First-principles data

At the r2SCAN with HSE06 band edges level, N on S's site in zinc-blende CdS in F-43m shows an emission FWHM at room temperature for electron capture in charge state 0 of 0.35 eV.

According to r2SCAN with HSE06 band edges, O vacancy in calcite-type InBO3 in R-3c has a PL band width W(300 K) for hole capture by the 0 state of 0.78 eV.

According to r2SCAN with HSE06 band edges, antisite germanium on the magnesium sublattice in Ge3Mg2O8 in C2/m (remark: further charges may be stable) has a PL band width W(300 K) for hole capture by the 0 state of 0.73 eV.

At the r2SCAN with HSE06 band edges level, copper at the zinc position in ZnSeO3 (zinc selenite) in Pnma shows a PL band width W(300 K) for hole capture by the -1 state of 0.53 eV.

According to HSE, boron at the dysprosium position in C-type dysprosium sesquioxide (8a site at (0, 0, 0)) has an emission FWHM at room temperature for electron capture in charge state +1 of 0.67 eV.

At the DD-RSH-CAM level, cadmium at the tin position in rutile tin(IV) oxide in P42/mnm (remark: further charges may be stable) shows an emission FWHM at room temperature for electron capture in charge state -1 of 0.53 eV.

At the r2SCAN with HSE06 band edges level, a vacant oxygen site in tetragonal double perovskite GaO6SbSr2 (Wyckoff position 4e at (0, 0, 0.25)) (remark: further charges may be stable) shows a PL band width W(300 K) for hole capture by the +1 state of 0.68 eV.

According to r2SCAN+rVV10 with HSE06 band edges, antisite magnesium on the potassium sublattice in AsK2Mg2P in P4mm (1b (0.5, 0.5, 0.28)) has a PL band width W(300 K) for hole capture by the 0 state of 0.38 eV.

According to r2SCAN with HSE06 band edges, a vacant silicon site in HgMgP4Si2 in I-4 (2d site at (0, 0.5, 0.75)) (remark: further charges may be stable) has an emission FWHM at room temperature for electron capture in charge state +2 of 0.36 eV.

According to r2SCAN with HSE06 band edges, a vacant niobium site in magnesium niobium nitride (Mg2NbN3) in C2/c (remark: further charges may be stable) has a PL band width W(300 K) for hole capture by the -4 state of 0.40 eV.

According to r2SCAN+rVV10 with HSE06 band edges, interstitial O in PdGeO4 in C2/m has an emission FWHM at room temperature for electron capture in charge state +1 of 0.55 eV.

At the r2SCAN+rVV10 with HSE06 band edges level, an interstitial hydrogen atom in barium titanium antimonide (Ba4TiSb4) in P42/nmc shows a PL band width W(300 K) for hole capture by the 0 state of 0.26 eV.

At the r2SCAN with HSE06 band edges level, antisite lead on the zirconium sublattice in Pb4ZrTi3O12 (PZT 25/75) in I4mm shows a PL band width W(300 K) for hole capture by the -2 state of 0.60 eV.

According to r2SCAN+rVV10 with HSE06 band edges, S vacancy in Rb2SrThS4 in P2/m (site 2m at 0.26 0 0.7) (remark: further charges may be stable) has a PL band width W(300 K) for hole capture by the +1 state of 0.47 eV.

At the r2SCAN+rVV10 with HSE06 band edges level, gallium at the germanium position in GeS3Si in P21/c shows an emission FWHM at room temperature for electron capture in charge state 0 of 0.50 eV.

According to r2SCAN with HSE06 band edges, a vacant neodymium site in FNa5Nd4O16Si4 in I-4 (remark: further charges may be stable) has an emission FWHM at room temperature for electron capture in charge state -2 of 0.78 eV.

According to r2SCAN+rVV10 with HSE06 band edges, nitrogen at the sulfur position in CdMg2S2Se in Cmc21 has an emission FWHM at room temperature for electron capture in charge state 0 of 0.41 eV.

At the r2SCAN+rVV10 with HSE06 band edges level, a vacant arsenic site in AsIn2P in I-42d (remark: further charges may be stable) shows a PL band width W(300 K) for hole capture by the -1 state of 0.26 eV.

At the r2SCAN with HSE06 band edges level, N on O's site in fergusonite YNbO4 in C2/c (site 8f at 0.25 0.47 0.2) shows an emission FWHM at room temperature for electron capture in charge state 0 of 0.68 eV.

According to r2SCAN with HSE06 band edges, a vacant hydrogen site in Nd(SO4)(OH) (neodymium sulfate hydroxide) in P21/c has an emission FWHM at room temperature for electron capture in charge state 0 of 0.79 eV.

According to HSE, nitrogen at the oxygen position in alpha-silver gallate in R-3m has an emission FWHM at room temperature for electron capture in charge state 0 of 0.34 eV.

At the HSE level, lithium at the zinc position in orthorhombic zinc silicon nitride in Pna21 (remark: further charges may be stable) shows an emission FWHM at room temperature for electron capture in charge state 0 of 0.63 eV.

According to r2SCAN+rVV10 with HSE06 band edges, phosphorus at the sulfur position in 4H-stannic sulfide in P63mc (2a site at (0, 0, 0.12)) (remark: further charges may be stable) has a PL band width W(300 K) for hole capture by the -1 state of 0.34 eV.

At the r2SCAN with HSE06 band edges level, B vacancy in Li4Ca(BO3)2 in Pnnm shows a PL band width W(300 K) for hole capture by the -2 state of 0.86 eV.